{"compound": "BeP2O6", "space_group": "P6/mcc", "method": "r²SCAN+rVV10", "unit cell volume (Z = 6) [Å³]": 964.4}
{"compound": "Ce2RuAl", "space_group": "P6_3cm", "method": "DFT-r2SCAN", "unit cell volume [Å³]": 521.8, "number of atoms in the cell": 24}
{"compound": "IrCo6Pt5", "space_group": "Cmmm", "method": "DFT-r2SCAN", "unit cell volume (24 atoms) [Å³]": 319.5}
{"compound": "AlBNAs", "space_group": "Pmm2", "method": "PET-OMat-S (machine-learned potential)", "unit cell volume [Å³]": 49.99, "number of formula units Z": 1, "volume per atom [Å³]": 12.50}